DFT results

## As2GaIn (No. 156)
optB88-vdW results
volume: 26.9 Å³ per atom

## Mg2O6SbSc (No. 146)
r2SCAN results
remark: signs depend on the cell's orientation
piezoelectric stress coefficient (e11): -0.08 C/m²
piezoelectric stress coefficient (e14): 0.03 C/m²
piezoelectric stress coefficient (e15): 0.19 C/m²
piezoelectric stress coefficient (e22): 0.17 C/m²
piezoelectric stress coefficient (e31): -0.33 C/m²
piezoelectric stress coefficient (e33): -0.03 C/m²

## Ba3Cu3O12Sc4 (No. 140)
r2SCAN and HSE06 results
electronic permittivity: 4.22
ionic permittivity: 18.5
refractive index: 2.06
birefringence: 0.020
reflectance below the gap: 0.119
electronic polarisability: 36.8 Å³ per formula unit

## MnRuVZn (No. 216)
r2SCAN with spin–orbit coupling results
spin magnetisation: 0.45 T